PET-OMat-S (machine-learned potential) predicts that Fe2NiSn3 intermetallic [No. 65] has a volume of 17.7 Å³/atom.
r2SCAN+U+rVV10 predicts that CoMn2O6 [Cmce] has a nearest neighbours (Co–O) of 1.88 Å and a nearest neighbours (Mn–O) of 1.90 Å.
r²SCAN predicts that Ti2NbGa3 [Cmmm] has an energy of formation of -0.47 eV/atom.
r²SCAN gives copper aluminum sulfide (CuAl2S4) [No. 227] an absorption of a small sphere in water (400 to 700 nm) of 3.2 μm²/μm³ and an absorption of a small sphere in water (700 to 1350 nm) of 29 μm²/μm³.
PBEsol+DMFT predicts that VCo2Zn intermetallic [No. 123] (under +4.5% shear between [110] and [001]) has a largest lasting moment of a d shell in the paramagnet of 0.305 μB, a largest instantaneous moment of a d shell of 1.843 μB and a mass enhancement of the quasiparticles of 1.520.
r²SCAN predicts that NbPd2Cu2 intermetallic [No. 12] has a states at the Fermi level of 0.33 per eV per atom.
PBEsol+DMFT at 600 K with a fixed double counting gives Ti4TaRe [P4/mmm] a magnetic ions' share of the states at the poorer edge of the gap by DMFT, taken as 0 if there is no gap or a wide band sets it of 0.00 %.
r²SCAN predicts that a single silicon impurity atom in palladium telluride (Pd3Te2) [No. 63] (remark: it replaces Te; with a chemical potential of -0.46 eV for the replaced atom) has a heat of solution from its element of -1.14 eV.
r²SCAN predicts that CoNi2Ga6 [P-3m1] (remark: metallic, and in good metals electrons carry most of the heat) has a bulk over shear modulus of 2.86, a longitudinal sound speed of 4.91 km/s, a transverse sound speed of 2.40 km/s, a mean sound speed of 2.69 km/s, a Debye temperature of 326 K and a minimum lattice thermal conductivity of 0.90 W/(m K).
r²SCAN predicts that M-yttrium tantalate has a percent change of axes for 1 percent of volume (a) of 0.29, a percent change of axes for 1 percent of volume (b) of 0.46 and a percent change of axes for 1 percent of volume (c) of 0.24.
r²SCAN predicts that KSbF4 [Pmmn] has a mean Bader charge (K) of 0.91 e, a mean Bader charge (Sb) of 2.21 e and a mean Bader charge (F) of -0.78 e.
r2SCAN shifted to the HSE06 gap gives barium tantalum fluoride (BaTaF7) [No. 14] a refractive index at long wavelengths of 1.50, an electronic permittivity of 2.25, a refractive index at 589 nm of 1.51, a birefringence at long wavelengths of 0.020, a birefringence at 589 nm of 0.021 and a Abbe number of 72.
r²SCAN predicts that α-NbPd3 has an energy of formation of -0.44 eV/atom.
HSE06 predicts that delafossite silver indium oxide [No. 166] (uniaxially strained by -2.4% along [1-100]) has a lowest optical phonon at the zone centre (negative if imaginary) of 80.55 cm⁻¹.
r2SCAN+U gives LaTiSi2O7 [No. 5] a site moments (Ti) of 0.71 μB.
PBEsol gives barium zinc phosphide (Ba3Zn2P4) [No. 12] a lowest optical phonon at the zone centre (negative if imaginary) of 55.15 cm⁻¹.